Simulation summary

Calculations on scandium nickel gallium silicide (Sc<sub>2</sub>Ni<sub>3</sub>GaSi<sub>4</sub>) (Ibam) with DFT-r2SCAN yield a total magnetic moment of 0.00 μB/formula unit. With DFT-PBE, we obtain for FeCoPdAu intermetallic (Pmmm) (remark: another spin order may be lower) a magnetic moment of 5.11 μB/formula unit. With DFT-r2SCAN, we obtain for Ca<sub>5</sub>SiAs<sub>2</sub> (Ama2) a net moment per formula unit of 0.00 μB. With DFT-r2SCAN, we obtain for nickel aluminum germanide (Ni<sub>2</sub>Al<sub>2</sub>Ge) (P3m1) a net moment per formula unit of 0.00 μB. With HSEsol, we obtain for calcium silicon nitride (CaSiN<sub>2</sub>) (P2<sub>1</sub>2<sub>1</sub>2<sub>1</sub>) a net magnetic moment per formula unit of 0.00 μB. With DFT-r2SCAN, we obtain for Sc2RuPd (Pmma) a total spin moment of 0.00 μB per formula unit. With DFT (LDA), we obtain for MnNb2Rh3 (P4/mmm) (remark: not the ground state) a total magnetic moment per formula unit of 4.08 μB. With DFT-PBEsol, we obtain for sodium nickel oxide (Na<sub>3</sub>NiO<sub>2</sub>) (P4<sub>2</sub>/mnm) (remark: another spin order may be lower) a total spin moment of 1.00 μB per formula unit. Calculations on tetragonal DyNi4P2 (P42/mnm) with DFT-PBE (remark: 4f moments left out) yield a magnetic moment per formula unit of 0.00 μB. With vdW-DF-cx, we obtain for La2NiO4 (I4/mmm) (remark: not the ground state) a net moment of 0.84 μB/formula unit. Calculations on barium nickel silicide (Ba<sub>2</sub>NiSi) (P-6m2) with DFT-r2SCAN yield a net moment of 0.3 μB per formula unit. Calculations on thallium chromium osmium oxide (TlCrOsO<sub>6</sub>) (P312) with EV93 (remark: other calculations of this phase find no net moment) yield a net magnetic moment per formula unit of 3.02 μB. Calculations on sodium lithium oxide (Na<sub>2</sub>Li<sub>8</sub>O<sub>5</sub>) (P4/nmm) with DFT-r2SCAN yield a total magnetic moment per formula unit of 0.00 μB. With r2SCAN+rVV10, we obtain for cesium thorium sulfide (CsTh<sub>2</sub>S<sub>6</sub>) (Immm) a net moment per formula unit of 0.00 μB. Calculations on TaFeIr2 (I-4m2) with WC (remark: not the ground state) yield a magnetic moment of 2.12 μB per formula unit. Calculations on Zr6RuSi2 (I4/m) with DFT-r2SCAN yield a magnetic moment of 0.00 μB/formula unit. Calculations on V<sub>6</sub>FeNi intermetallic (Pm-3) with DFT-r2SCAN yield a net moment of 0.00 μB/formula unit. With r2SCAN-L, we obtain for Ba2PtNiO6 (Fm-3m) a total spin moment of 4.0 μB per formula unit. With DFT-r2SCAN, we obtain for Er2Mo2C3 (C2/m) (remark: 4f moments left out) a magnetic moment per formula unit of 0.00 μB. With DFT-r2SCAN, we obtain for KCuMnS2 (I-4m2) a net moment per formula unit of 0.00 μB. Calculations on RbGdSeS (P2/m) with DFT-r2SCAN (remark: another spin order may be lower) yield a net magnetic moment per formula unit of 7.0 μB. With DFT-r2SCAN, we obtain for BiGaGe<sub>6</sub>O<sub>16</sub> (Pmmn) a total spin moment of 0.00 μB per formula unit. Calculations on copper indium gallium selenide (Cu<sub>2</sub>InGaSe<sub>4</sub>) (I-4) with HSEsol yield a total magnetic moment of 0.00 μB/formula unit. With DFT-r2SCAN, we obtain for La<sub>2</sub>Fe<sub>17</sub> intermetallic (R-3m) a total spin moment per formula unit of 41.81 μB.